{"compound": "Ni₅AlAs₂", "space_group": "Immm", "method": "r²SCAN", "elastic constant (C44) [GPa]": 71.8, "elastic constant (C55) [GPa]": 52.6, "elastic constant (C66) [GPa]": 84.4}
{"compound": "GaS₂", "space_group": "P-1", "method": "PET-OMat-S+D3(BJ) (machine-learned potential)", "remark": "doubtful: it relaxed to a cell whose proportions differ from the given one's by over 8%", "shear modulus (Hill average) [GPa]": 16.45, "Young's modulus (Hill average) [GPa]": 40.91, "Poisson's ratio (Hill average)": 0.243}
{"compound": "rhombohedral aluminum carbide", "method": "r²SCAN", "strongest Raman line [cm-1]": 883, "strongest Raman line percent of area": 46, "strongest Raman line efficiency [×10⁻⁹ per cm per sr]": 550, "total Raman efficiency [×10⁻⁹ per cm per sr]": 1200, "mean electronic permittivity": 7.24}
{"compound": "TiCoPt₂", "space_group": "I4/mmm", "method": "r²SCAN", "nearest neighbours (Co–Pt) [Å]": 2.71, "nearest neighbours (Ti–Pt) [Å]": 2.71}
{"compound": "BaZrSi3O9", "space_group": "P-6c2", "method": "r²SCAN", "formation energy [eV per atom]": -3.29}
{"compound": "Ba₂Zn₄Sn₃Bi", "space_group": "P-4m2", "system": "119Sn Mössbauer spectrum", "method": "r²SCAN", "mean isomer shift against CaSnO3 or SnO2 [mm/s]": 2.02}
{"compound": "stishovite (SiO2)", "space_group": "P42/mnm", "method": "GGA-PBEsol", "hole mass (harmonic mean over directions) [m_e]": 1.223}
{"compound": "Mg8Ag6AlGa", "space_group": "I4/mmm", "method": "HISS", "density of states within about 0.4 eV of the Fermi level [states/eV per atom]": 0.251}
{"compound": "Al₇P₂As₃Sb₂", "space_group": "R3m", "method": "r²SCAN", "formation energy [eV per atom]": -0.51}
{"compound": "Ba3P2O", "space_group": "Pbam", "method": "r2SCAN+rVV10", "mean Bader basin volume (Ba) [Å³]": 26.4, "mean Bader basin volume (P) [Å³]": 31.8, "mean Bader basin volume (O) [Å³]": 16.7}
{"compound": "Tl₂YPuS₄", "space_group": "P2/m", "method": "r2SCAN+rVV10", "sizes of spin moments (with spin-orbit coupling, Pu) [μB]": 4.52}
{"compound": "YAg₃Ni₄O₁₂", "space_group": "Im-3", "method": "r2SCAN+U", "field gradient Vzz (Ag) [×10²¹ V/m²]": 6.82, "field gradient's asymmetry (Ag)": 0.73, "field gradient Vzz (Y) [×10²¹ V/m²]": 0.00, "field gradient Vzz (Ni) [×10²¹ V/m²]": -1.20, "field gradient's asymmetry (Ni)": 0.00, "quadrupole coupling size (Ni) [MHz]": 4.69}
{"compound": "V5Si3", "space_group": "P63/mcm", "system": "(10-10) surface, ending in Si over V", "method": "r²SCAN", "moment within spheres of topmost atoms (V) [μB]": 0.62}
{"compound": "Fe₄Co₃Pt₂", "space_group": "Imm2", "method": "PET-OMat-S (machine-learned potential)", "lowest optical phonon at the zone centre (negative if imaginary) [cm⁻¹]": 92.90}
{"compound": "LaSnBi₂", "space_group": "P4/mmm", "system": "neutral He interstitial, 32-atom cell, from the pure elements", "method": "PET-OMAD-S (machine-learned potential)", "formation energy [eV]": 1.06}
{"compound": "InOsO₄", "space_group": "P2₁/c", "method": "r2SCAN shifted to the HSE06 gap", "refractive index at 589 nm (nearly perpendicular to the bc plane)": 2.89, "refractive index at 589 nm (along b)": 3.34, "refractive index at 589 nm (at 6° from c)": 3.66}